DFT-PBEsol predicts that Fe2CoPtB4 in #6 (remark: another spin order may be lower) has a total spin moment of 0.99 μB/formula unit.
DFT (r2SCAN) predicts that FeNiO2 in #12 has a total spin moment of 0.00 μB/formula unit.
optB86b-vdW predicts that La2NBr2F in #72 has a total spin moment of 0.00 μB/formula unit.
DFT-PBEsol gives InSb2O6 in #162 a total spin moment of 0.00 μB/formula unit.
LAK predicts that Sc2V2O7 in #12 has a total spin moment of 2.00 μB/formula unit.
r2SCAN+rVV10 gives Cd3Si13P12Cl10 in P31m a total spin moment of 0.00 μB/formula unit.
r2SCAN+rVV10 predicts that RhSCl in P21/m has a total spin moment of 0.00 μB/formula unit.
rev-vdW-DF2 gives BaSr2NiO4 in #15 (remark: another spin order may be lower) a total spin moment of 2.0 μB/formula unit.
DFT (r2SCAN) predicts that Ba12Zr9Mo2O36 in Cmmm has a total spin moment of 0.00 μB/formula unit.
DFT (r2SCAN) predicts that Ti5Ge in #12 (remark: the magnetic order is undecided) has a total spin moment of 0.00 μB/formula unit.
DFT (r2SCAN) predicts that Pt3Au in #164 (remark: the magnetic order is undecided) has a total spin moment of 0.89 μB/formula unit.
DFT-PBE gives LaFeS3 in #221 (remark: another spin order may be lower) a total spin moment of 2.73 μB/formula unit.
DFT-PBEsol gives Fe10CoNi in #2 (remark: another spin order may be lower) a total spin moment of 26.82 μB/formula unit.
DFT (r2SCAN) gives orthorhombic SrPbO3 in Pnma a total spin moment of 0.00 μB/formula unit.
DFT (r2SCAN) gives MgMnCu4Al2 in #141 a total spin moment of 0.00 μB/formula unit.
hybrid DFT (HSE06) predicts that Hf2CrMn in #225 (remark: another spin order may be lower) has a total spin moment of 2.94 μB/formula unit.
r2SCAN+U gives CaMg14FeSi8O32 in #2 (remark: the magnetic order is undecided) a total spin moment of 4.00 μB/formula unit.
r2SCAN+U+rVV10 gives FeNbO2F4 in #147 (remark: the magnetic order is undecided) a total spin moment of 1.67 μB/formula unit.
TM gives Ag2MnGaSe4 in #40 (remark: another spin order may be lower) a total spin moment of 4.24 μB/formula unit.
DFT (r2SCAN) gives K3Au5 in #187 a total spin moment of 0.00 μB/formula unit.
DFT (LDA) predicts that MnCoNiTl in #216 (remark: another spin order may be lower) has a total spin moment of 4.70 μB/formula unit.
r2SCAN+rVV10 predicts that V2WMo2O12 in P21/c has a total spin moment of 0.00 μB/formula unit.
DFT (r2SCAN) predicts that HfCr3N2 in #99 (remark: doubtful; another spin order may be lower) has a total spin moment of 2.67 μB/formula unit.
r2SCAN+U+rVV10 predicts that TiVCl4 in #13 has a total spin moment of 0.00 μB/formula unit.
hybrid DFT (HSE06) gives Sr3CoFe2O6 in #123 (remark: another spin order may be lower) a total spin moment of 10.07 μB/formula unit.
DFT-PBEsol gives NaYCu2O4 in #123 a total spin moment of 0.00 μB/formula unit.
DFT (r2SCAN) predicts that Ti3TaPd2 in #123 has a total spin moment of 0.00 μB/formula unit.
PBE+U predicts that SrCoNiF7 in #5 has a total spin moment of 0.00 μB/formula unit.
DFT (r2SCAN) predicts that CrFeP in #62 has a total spin moment of 0.00 μB/formula unit.
DFT (r2SCAN) gives Sc2RuIn3 in #194 a total spin moment of 0.65 μB/formula unit.
r2SCAN+U+rVV10 gives CoO in C2/m a total spin moment of 0.00 μB/formula unit.
r2SCAN+U gives CrTiO5 in #62 a total spin moment of 0.00 μB/formula unit.